## tetragonal Cs₂(HF₂)I (space group P4/mbm)
r²SCAN+rVV10 results
conventional cell volume: 324.7 Å³
number of atoms in the cell: 12

## tetragonal Mg-Y-Ag compound MgYAg₂ (space group P4/mmm)
PET-OMat-S (machine-learned potential) results
unit cell volume (4 atoms): 86.12 Å³

## Ag7Au2 (space group P-31m)
r2SCAN results
unit cell volume: 155.9 Å³
number of atoms in the cell: 9
volume per atom: 17.32 Å³

## orthorhombic Th(PO₄)Cl (space group Pbcm)
r²SCAN+rVV10 results
cell volume V: 490.6 Å³
number of atoms in the cell: 28

## tetragonal strontium gold gallium oxide Sr₂AuGaO₄ (space group P4/mmm)
SevenNet-0 (machine-learned potential) results
cell volume V (8 atoms): 120.7 Å³
volume per atom: 15.09 Å³

## NbWMo2 (space group Cmm2)
PET-OMat-S (machine-learned potential) results
unit cell volume: 131.6 Å³
number of formula units Z: 2

## tetragonal Ru-Co-Ni-Al compound Ru₂CoNiAl₄ (space group I4/mmm)
SevenNet-l3i5 (machine-learned potential) results
volume of the unit cell: 205.9 Å³
number of formula units Z: 2

## antifluorite Ca₂Ge
PBE results
volume of the conventional unit cell (12 atoms): 374.2 Å³